Q: What does r2SCAN give for RbCu4Te3 (P4/mmm)?
A: The volume of the conventional unit cell (8 atoms) is 192.0 Å³.